Computed values

r2SCAN meta-GGA gives CaPd3In6 (P21/m) an energy above hull of 71 meV/atom, a cohesive energy of 3.39 eV/atom, a states at Fermi level of 0.35 per eV per atom, an unenhanced Sommerfeld coefficient of 8.3 mJ/(mol K²) and a density of 7.97 g/cm³.
r2SCAN meta-GGA gives FeAu4 (I4/m, No. 87) an energy above hull of 52 meV/atom, a cohesive energy of 3.62 eV/atom, a states at Fermi level of 0.43 per eV per atom, an unenhanced Sommerfeld coefficient of 5.10 mJ/(mol K²), a density of 16.77 g/cm³ and a formation energy with spin-orbit coupling of 0.039 eV/atom.
r2SCAN meta-GGA gives LiCa4Ag3 (Pmm2, No. 25) an energy above hull of 21 meV/atom, a cohesive energy of 2.54 eV/atom, a states at Fermi level of 0.60 per eV per atom, an unenhanced Sommerfeld coefficient of 11.36 mJ/(mol K²) and a density of 3.68 g/cm³.
r2SCAN meta-GGA gives ScCu2Al3 (P6/mmm, No. 191) an energy above hull of 51 meV/atom, a cohesive energy of 4.14 eV/atom, a states at Fermi level of 0.26 per eV per atom, an unenhanced Sommerfeld coefficient of 3.72 mJ/(mol K²) and a density of 4.50 g/cm³.